Simulation summary

Task: estimate the DFT (r2SCAN) result for La3Pd4Ge2 (space group No. 12).
Answer: distance to the convex hull 54 meV/atom, cohesive energy per atom 4.91 eV per atom, Fermi-level density of states 0.68 per eV per atom, bare electronic specific heat coefficient γ 14.40 mJ/(mol K²) and mass density 7.95 g cm⁻³

Task: estimate the DFT (r2SCAN) result for Cu2InSe2S (space group Cc).
Answer: distance to the convex hull 4 meV/atom, cohesive energy per atom 3.51 eV per atom, Fermi-level density of states 0.48 per eV per atom, bare electronic specific heat coefficient γ 6.84 mJ/(mol K²) and mass density 5.46 g cm⁻³

Q: What does r²SCAN, harmonic, at constant volume give for Ti2Ni8IrPtAl4 (space group No. 123)?
A: The r²SCAN-calculated harmonic lattice heat capacity C_v at 298 K is 360 J/(mol K).

Task: estimate the PBEsol+DMFT result for CoPd2PtNi8B4 (space group No. 8).
Answer: electronic specific heat coefficient C_el/T 43.20 mJ/(mol K²)

Q: What does PBEsol+DMFT give for Nb2Mo4Co3Ru3 (space group No. 25) (m/n superlattice, m = 1, n = 1)?
A: The electronic specific heat coefficient C_el/T is 40.10 mJ/(mol K²).

Q: What does DFT (r2SCAN) give for HfZrPd (space group No. 107)?
A: The distance to the convex hull is 0.0 meV/atom, the cohesive energy per atom is 5.89 eV per atom, the Fermi-level density of states is 0.62 per eV per atom, the bare electronic specific heat coefficient γ is 4.38 mJ/(mol K²), the mass density is 10.59 g cm⁻³ and the formation energy with SOC is -0.506 eV per atom.

Q: What does PBEsol+DMFT give for VSn(001) (space group No. 139) (d_slab = 7.4 Å)?
A: The electronic specific heat coefficient C_el/T is 4.506 mJ/(mol K²).

Q: What does DFT (r2SCAN) give for Pr4Mg5Ge6 (space group Cmc21)?
A: The distance to the convex hull is 0.0 meV/atom, the Fermi-level density of states is 0.09 per eV per atom, the bare electronic specific heat coefficient γ is 3.1 mJ/(mol K²) and the mass density is 5.18 g cm⁻³.